{"compound": "Cu4Zn4AsP3", "space_group": "P-43m", "method": "PBE", "unit cell volume [Å³]": 189.4, "number of formula units Z": 1}
{"compound": "CuSe2Cl", "space_group": "I212121", "method": "r2SCAN+rVV10", "unit cell volume [Å³]": 390.2, "number of formula units Z": 4}